Calculated properties

formula	space group	measured	theory	VRH Poisson's ratio	longitudinal acoustic velocity (polycrystalline average) [km/s]	speed of sound (shear waves, polycrystal) [km/s]	elastic Debye temperature θD [K]
rock-salt OSr	Fm3̄m, No. 225	Poisson's ratio 0.21 (cubic, 293 K, polycrystal average from single-crystal data), longitudinal speed of sound 5.674 km/s (300 K, Hill average of single-crystal elastic constants), transverse speed of sound 3.49 km/s (240 K, Hill average of single-crystal elastic constants), Debye temperature 437.8 K (rock salt, 298 K, from elastic constants, Hill average of single-crystal elastic constants, ultrasonic pulse)	LDA	0.245	5.989	3.480	452.9
BaIn₃	Pm3̄m, No. 221	-	WC	0.243	3.035	1.769	187.7
ZrAu7	Fm-3m	-	r²SCAN	0.433	3.247	1.116	143.8
MgZr3C	Pm-3m	-	HSE	0.202	6.946	4.245	521.2